DFT results

Compound & Symmetry & Case & Theory & Result \\
\hline
Sr-Mg-Cu compound Sr$_{8}$MgCu$_{2}$ & C2/m & - & r2SCAN & Drude plasma frequency 2.13 eV; v$_{F}$,rms 2.88 ×10⁵ m/s; ρλ 34.4 ×10⁻¹⁶ Ω m²; ω$_{p}$,min 1.79 eV; highest plasma frequency ω$_{p}$ in any direction 2.34 eV; best-axis ρλ 28.8 ×10⁻¹⁶ Ω m² \\
manganese cobalt boride Mn$_{2}$CoB$_{2}$ & P4/mbm & - & r2SCAN & ρλ along the worst axis 17.9 ×10⁻¹⁶ Ω m²; spin polarization P of the electric current 49 % \\
LaFeTeO$_{6}$ & P$\bar{3}$1c & - & HSE06 & computed VBM–CBM gap 3.8 eV \\
LiIBr2 & P63/mmc & +2% uniaxial strain along [1-100] & revPBE0 & computed E$_{g}$^dir 2.567 eV \\
Ti-Au compound TiAu$_{9}$ & C2/m & - & r2SCAN & Ti 3d PDOS at E$_{F}$ (states/eV/Ti atom) 1.78; Au 5d PDOS at E$_{F}$ (states/eV/Au atom) 0.097 \\
ZrW2O8 & P213 & neutral W vacancy, site 4a at 0.59 0.59 0.59, W-rich & r2SCAN & change in net magnetisation 0.0 Bohr magnetons \\
Rh-Cu compound RhCu$_{7}$ & Fm$\bar{3}$m & +2% (001) biaxial strain & HSE06 & DOS within ~0.2 eV of E$_{F}$ 0.310 states/eV per atom; E(ε) − E(0) 2.820 meV atom⁻¹; mean in-plane stress σ$_{∥}$ (positive = tensile) 1.915 GPa \\
CaLaPd4In2 & P-6m2 & - & r2SCAN & width of the hyperbolic region 0.00 eV; mean imaginary part of the interband dielectric function from 800 to 2500 nm 26 \\